When trigonal CsPbBiS₃ (cesium lead bismuth sulfide) (P3m1) is calculated with r²SCAN+rVV10, the minimum optical phonon frequency at q = 0 is 35 cm⁻¹, the highest phonon frequency at Γ with the non-analytical term correction is 260 cm⁻¹ and the mean polar phonon frequency is 61 cm⁻¹.